{"formula": "Chevrel-phase Mo3Se4", "xc": "r²SCAN", "vibrational entropy S_vib at T = 50 K [J/(mol K)]": 26.6, "vibrational entropy S_vib at T = 100 K [J/(mol K)]": 80.5, "vibrational entropy S_vib at T = 200 K [J/(mol K)]": 172.9, "vibrational entropy S_vib at T = 298 K [J/(mol K)]": 236.6, "vibrational entropy S_vib at T = 600 K [J/(mol K)]": 354.9, "vibrational entropy S_vib at T = 1000 K [J/(mol K)]": 443.1}
{"formula": "WB4", "sg": "P63/mmc", "xc": "r²SCAN", "lowest ω_opt(Γ) (< 0 if imaginary) [cm^-1]": 94.93, "isotropically averaged linear thermal expansion coefficient (TEC) at 300 K [10⁻⁶/K]": 4.027, "average Grüneisen parameter at 300 K": 1.253, "isobaric heat capacity at 300 K [J/(mol K)]": 71.65, "absolute entropy at 298.15 K [J/(mol K)]": 54.00}
{"formula": "Na3AmBi2", "sg": "P-3m1, #164", "xc": "r2SCAN+rVV10", "convex hull distance ΔE_hull [meV/atom]": 38, "energy of cohesion [eV atom⁻¹]": 2.42, "electronic density of states at the Fermi level N(EF) [per eV per atom]": 0.43, "γ_band [mJ/(mol K²)]": 6.06, "calculated density [g/cm3]": 7.03, "ΔHf (incl. SOC) [eV atom⁻¹]": -0.573}
{"formula": "LaSiBi", "sg": "Cmcm, #63", "xc": "r2SCAN+rVV10", "convex hull distance ΔE_hull [meV/atom]": 132, "energy of cohesion [eV atom⁻¹]": 4.60, "electronic density of states at the Fermi level N(EF) [per eV per atom]": 0.37, "γ_band [mJ/(mol K²)]": 2.61, "calculated density [g/cm3]": 7.49, "ΔHf (incl. SOC) [eV atom⁻¹]": -0.746}
{"formula": "CsC4O3N2H4I", "sg": "P-1, #2", "xc": "r²SCAN", "vibrational entropy S_vib at T = 50 K [J/(mol K)]": 60, "vibrational entropy S_vib at T = 100 K [J/(mol K)]": 125, "vibrational entropy S_vib at T = 200 K [J/(mol K)]": 212, "vibrational entropy S_vib at T = 298 K [J/(mol K)]": 276, "vibrational entropy S_vib at T = 600 K [J/(mol K)]": 430, "vibrational entropy S_vib at T = 1000 K [J/(mol K)]": 576}
{"formula": "Ni6AlGe", "sg": "P4/mmm", "xc": "r2SCAN+DMFT at 600 K with a fixed double counting", "magnetic-ion PDOS normalized to the total DOS at the poorer DMFT gap edge (0 when the gap is absent or determined by a wide band) [%]": 0.00, "electronic heat capacity coefficient by DMFT [mJ/(mol K²)]": 26.80}
{"formula": "Ti2ZnC", "sg": "P63/mmc, #194", "xc": "r²SCAN", "constant-volume heat capacity at 50 K [J/(mol K)]": 16.8, "constant-volume heat capacity at 100 K [J/(mol K)]": 39.2, "constant-volume heat capacity at 200 K [J/(mol K)]": 66.8, "constant-volume heat capacity at 298 K [J/(mol K)]": 80.4, "constant-volume heat capacity at 600 K [J/(mol K)]": 93.6, "constant-volume heat capacity at 1000 K [J/(mol K)]": 97.6}
{"formula": "La6Os2PtBr3", "sg": "C2/m, #12", "xc": "r2SCAN+rVV10", "convex hull distance ΔE_hull [meV/atom]": 0.0, "energy of cohesion [eV atom⁻¹]": 5.58, "electronic density of states at the Fermi level N(EF) [per eV per atom]": 0.38, "γ_band [mJ/(mol K²)]": 10.8, "calculated density [g/cm3]": 7.74, "ΔHf (incl. SOC) [eV atom⁻¹]": -1.132}
{"formula": "Li3Ce3PuS8", "sg": "R-3m, #166", "xc": "r²SCAN", "convex hull distance ΔE_hull [meV/atom]": 49, "energy of cohesion [eV atom⁻¹]": 4.91, "electronic density of states at the Fermi level N(EF) [per eV per atom]": 0.92, "γ_band [mJ/(mol K²)]": 32.5, "calculated density [g/cm3]": 4.41, "ΔHf (incl. SOC) [eV atom⁻¹]": -2.011}
{"formula": "MoRh", "sg": "P4/mmm", "xc": "PBEsol+DMFT", "γ [mJ/(mol K²)]": 2.816}
{"formula": "La4Co2Ni5", "sg": "P2/m, #10", "xc": "r²SCAN", "convex hull distance ΔE_hull [meV/atom]": 110, "energy of cohesion [eV atom⁻¹]": 4.51, "electronic density of states at the Fermi level N(EF) [per eV per atom]": 0.54, "γ_band [mJ/(mol K²)]": 14.1, "calculated density [g/cm3]": 7.62}
{"formula": "CaBe(PO4)F", "sg": "P21/c", "xc": "r²SCAN", "constant-volume heat capacity at 50 K [J/(mol K)]": 12.8, "constant-volume heat capacity at 100 K [J/(mol K)]": 47.2, "constant-volume heat capacity at 200 K [J/(mol K)]": 96.0, "constant-volume heat capacity at 298 K [J/(mol K)]": 127.2, "constant-volume heat capacity at 600 K [J/(mol K)]": 172.0, "constant-volume heat capacity at 1000 K [J/(mol K)]": 188.0}
{"formula": "V2CoSi", "sg": "Ama2, #40", "xc": "r²SCAN", "convex hull distance ΔE_hull [meV/atom]": 85, "energy of cohesion [eV atom⁻¹]": 5.09, "electronic density of states at the Fermi level N(EF) [per eV per atom]": 0.72, "γ_band [mJ/(mol K²)]": 6.80, "calculated density [g/cm3]": 6.57}
{"formula": "Co2Ga3", "sg": "P-3m1, #164", "case": "-1% uniaxial deformation along [0001]", "xc": "PBEsol+DMFT", "γ [mJ/(mol K²)]": 16.435}
{"formula": "CuGe2P3", "sg": "Cc", "xc": "r²SCAN", "vibrational entropy S_vib at T = 50 K [J/(mol K)]": 11.4, "vibrational entropy S_vib at T = 100 K [J/(mol K)]": 43.2, "vibrational entropy S_vib at T = 200 K [J/(mol K)]": 105.6, "vibrational entropy S_vib at T = 298 K [J/(mol K)]": 154.2, "vibrational entropy S_vib at T = 600 K [J/(mol K)]": 251.4, "vibrational entropy S_vib at T = 1000 K [J/(mol K)]": 326.4}
{"formula": "CaPdGaGe2", "sg": "I-4m2, #119", "xc": "r²SCAN", "convex hull distance ΔE_hull [meV/atom]": 54, "energy of cohesion [eV atom⁻¹]": 3.90, "electronic density of states at the Fermi level N(EF) [per eV per atom]": 0.26, "γ_band [mJ/(mol K²)]": 3.05, "calculated density [g/cm3]": 6.32}